First-principles data

Nb4TaN5 in R-3m was studied in MACE-MPA-0 (machine-learned potential), where its conventional cell volume (hexagonal axes) equals 331.2 Å³ and its number of formula units Z equals 3.
Within DFT (r2SCAN), MgZn3Se4 in P3m1 is found to have a unit cell volume (8 atoms) of 188.8 Å³.
CaMgRuH6 in F-43m was studied in DFT (r2SCAN), where its cell volume (Z = 4) equals 329.4 Å³.
Within SevenNet-l3i5 (machine-learned potential), Gd2O3 in P-4m2 is found to have a volume of the conventional unit cell of 83.19 Å³, a number of formula units Z of 1 and a volume per atom of 16.64 Å³.
In4NP2As in Pm was studied in GFN1-xTB (tight binding), where its cell volume equals 194.1 Å³ and its number of atoms in the cell equals 8.
Within DFT (r2SCAN), RbKO in R-3m is found to have a unit-cell volume (hexagonal axes) of 425.7 Å³, a number of atoms in the cell of 18 and a volume per atom of 23.65 Å³.
CaPdGa3 in Cmcm was studied in DFT (r2SCAN), where its unit cell volume (Z = 4) equals 379.8 Å³.
ZrSi2N4 in R3m was studied in PET-MAD-S 1.6 (machine-learned potential), where its unit-cell volume (hexagonal axes) equals 441.0 Å³, its number of formula units Z equals 6 and its volume per atom equals 10.50 Å³.
Cs2CrCl4 in Cmce was studied in PBE+U, where its unit-cell volume equals 957.9 Å³, its number of formula units Z equals 4 and its volume per atom equals 34.21 Å³.
Ti4RuSe8 in P-3m1 was studied in DFT (r2SCAN), where its volume of the unit cell equals 264.7 Å³ and its number of atoms in the cell equals 13.
KNaTeBr4Cl2 in C2 was studied in DFT (r2SCAN), where its cell volume (18 atoms) equals 625.6 Å³.
Ca3STe2 in P-3m1 was studied in DFT (LDA), where its cell volume V equals 163.4 Å³ and its number of atoms in the cell equals 6.
C14H19NO4S in P21 was studied in r2SCAN+rVV10, where its unit cell volume equals 683.3 Å³ and its number of formula units Z equals 2.
Within DFT (r2SCAN), Sr3Sn2Ge2 in Immm is found to have a volume of the unit cell of 431.1 Å³, a number of atoms in the cell of 14 and a volume per atom of 30.79 Å³.
Within DFT (r2SCAN), Sr3BiF4 in P4/mmm is found to have a cell volume of 167.7 Å³, a number of atoms in the cell of 8 and a volume per atom of 20.96 Å³.
Within DFT-PBEsol, Cu2MgSiSe2Te2 in Fmm2 is found to have a unit cell volume of 774.9 Å³ and a number of formula units Z of 4.
Nb3ZrS5Te3 in P3m1 was studied in BEEF-vdW, where its unit cell volume equals 291.0 Å³ and its number of atoms in the cell equals 12.
full-Heusler Ba2AuSb was studied in rSCAN, where its cell volume V equals 571.1 Å³ and its number of atoms in the cell equals 16.
Within rev-vdW-DF2, Hf3SSe5 in R3 is found to have a conventional cell volume (hexagonal axes, 27 atoms) of 658.9 Å³.
Within DFT-PBEsol, Cu2MnZrTe4 in Fmm2 is found to have a volume of the unit cell of 899.7 Å³, a number of formula units Z of 4 and a volume per atom of 28.12 Å³.
CeCoIrB2C in F222 was studied in MACE-MPA-0 (machine-learned potential), where its conventional cell volume (24 atoms) equals 282.7 Å³.
AlHf2NbO8 in I-4m2 was studied in DFT (r2SCAN), where its unit cell volume equals 287.6 Å³ and its number of formula units Z equals 2.
Within DFT-PBEsol, Ge2BiSbSe5 in Cm is found to have a volume of the conventional unit cell (18 atoms) of 464.8 Å³.
Within DFT-PBEsol, Pb2HgS3 in I4/mmm is found to have a conventional cell volume (12 atoms) of 290.4 Å³.
Within r2SCAN+rVV10, RaAc3Bi4 in Pm-3m is found to have a unit cell volume of 337.1 Å³ and a number of atoms in the cell of 8.
MnNiP in P-62m was studied in SevenNet-l3i5 (machine-learned potential), where its unit cell volume equals 102.6 Å³, its number of atoms in the cell equals 9 and its volume per atom equals 11.40 Å³.
Al8PAs5Sb2 in R3m was studied in DFT-PBEsol, where its unit cell volume (hexagonal axes, 48 atoms) equals 1157 Å³ and its volume per atom equals 24.11 Å³.
GeBi2Se2Te2 in Imm2 was studied in DFT-PBEsol, where its unit cell volume (Z = 2) equals 421.1 Å³ and its volume per atom equals 30.08 Å³.
ScCuAg in I4mm was studied in DFT (LDA), where its unit cell volume (Z = 2) equals 94.48 Å³ and its volume per atom equals 15.75 Å³.
PdCoSi4 in P4/mmm was studied in DFT-PBEsol, where its unit-cell volume (Z = 1) equals 83.88 Å³.
Within SevenNet-l3i5 (machine-learned potential), HfTa2Nb2N5 in I4mm is found to have a volume of the conventional unit cell of 223.4 Å³, a number of formula units Z of 2 and a volume per atom of 11.17 Å³.
B2 TiOs in Pm-3m was studied in PET-OMAD-S (machine-learned potential), where its conventional cell volume (Z = 1) equals 28.67 Å³.